1. SrRu2S6 (P-31m, No. 162): PET-OMAD-S (machine-learned potential) volume of the unit cell 167.1 Å³, number of formula units Z 1, volume per atom 18.57 Å³
2. Ce2LaO3 (P-3m1, No. 164): GGA-PBE volume of the unit cell 96.51 Å³, number of atoms in the cell 6